{"formula": "glaserite K3Na(SO4)2", "xc": "r2SCAN meta-GGA", "volume of the conventional unit cell (14 atoms) [Å³]": 202.3, "volume per atom [Å³]": 14.45}
{"formula": "orthorhombic Sc2Te3 (scandium telluride)", "sg": "Fddd", "xc": "DFT (PBEsol)", "volume of the conventional unit cell (80 atoms) [Å³]": 2277}